DFT results

r²SCAN+DMFT at 600 K with no U on the anions, paramagnetic, at long wavelengths predicts that Na3V3O8 (space group C2/c) has a n(ω→0) from DMFT of 2.12.